Calculated properties

Compound & Space group & Method & Remark & Result \\
\hline
Sr2SnS3Se & Ama2 & N12 & - & conventional cell volume (28 atoms) 772.6 Å³ \\
CuAl$_{3}$P$_{2}$Se$_{2}$ & P-4m2 & r2SCAN meta-GGA & - & cell volume (8 atoms) 168.1 Å³ \\
ordered W$_{0.75}$Mo$_{0.25}$Fe$_{2}$ & P3m1 & DFT (PBE) & doubtful & unit cell volume 146.6 Å³; number of atoms in the cell 12 \\
Mg$_{3}$HgTe$_{8}$ & R-3 & r2SCAN+rVV10 & - & unit-cell volume (hexagonal axes) 1067 Å³; number of formula units Z 3 \\
LaNiO3 & R-3c & r2SCAN+U & - & unit-cell volume (hexagonal axes, 30 atoms) 341.4 Å³ \\
Hg4RhNi & I4/mmm & HSE06 hybrid DFT & - & unit cell volume (Z = 2) 247.5 Å³ \\
PdPt & Imma & EAM (force field) & - & volume of the conventional unit cell 235.8 Å³; number of formula units Z 8; volume per atom 14.74 Å³ \\
Cu3PSb & Pmm2 & DFT (PBEsol) & - & unit-cell volume (5 atoms) 82.24 Å³ \\
Zn$_{2}$Ge$_{2}$AsP$_{3}$ & C2 & PET-OMat-S (machine-learned potential) & - & conventional cell volume 339.0 Å³; number of atoms in the cell 16 \\
MgNiPd3Ag4 & Imm2 & BEEF-vdW & - & volume of the unit cell 298.3 Å³; number of atoms in the cell 18; volume per atom 16.57 Å³ \\
SiTeS & C2/m & HSE06 hybrid DFT & - & cell volume V (Z = 4) 459.7 Å³ \\
nickeline (nickel arsenide) & - & PET-OMat-S (machine-learned potential) & - & volume of the conventional unit cell 57.48 Å³; number of atoms in the cell 4 \\
ZnIn & Pm-3m & WC & - & unit cell volume 40.54 Å³; number of atoms in the cell 2 \\
VRe & Imma & SOGGA & - & volume of the conventional unit cell (8 atoms) 108.3 Å³ \\
alpha-Hg3S2Cl2 & I213 & r2SCAN+rVV10 & - & conventional cell volume (28 atoms) 714.8 Å³ \\
K$_{2}$NaWF$_{6}$ & Fm-3m & r2SCAN+U & - & volume of the unit cell 618.0 Å³; number of atoms in the cell 40 \\
B$_{23}$C$_{18}$N$_{23}$ & Cm & r2SCAN meta-GGA & - & conventional cell volume (128 atoms) 1196 Å³; volume per atom 9.340 Å³ \\
magnesium chromate & I4$_{1}$/amd & DFT (PBEsol) & - & unit cell volume (Z = 4) 268.5 Å³; volume per atom 11.19 Å³ \\
CoAu$_{2}$AgSn$_{4}$ & P2/m & MACE-MPA-0 (machine-learned potential) & - & unit cell volume (Z = 1) 175.4 Å³; volume per atom 21.93 Å³ \\
hafnium pyrophosphate & P2$_{1}$/c & r2SCAN+rVV10 & - & unit cell volume (20 atoms) 295.8 Å³ \\
Ga$_{2}$BiSbO$_{8}$ & Cmmm & r2SCAN meta-GGA & - & volume of the unit cell 269.6 Å³; number of atoms in the cell 24; volume per atom 11.23 Å³ \\
MgZnAl$_{4}$O$_{8}$ & R3m & r2SCAN+D3(BJ)-ATM & - & conventional cell volume (hexagonal axes, 42 atoms) 391.1 Å³; volume per atom 9.311 Å³ \\
magnesium titanate & P4mm & SCAN & - & cell volume (Z = 1) 61.40 Å³ \\
Ti8In & I4/mmm & r2SCAN meta-GGA & - & unit-cell volume (Z = 2) 318.8 Å³; volume per atom 17.71 Å³ \\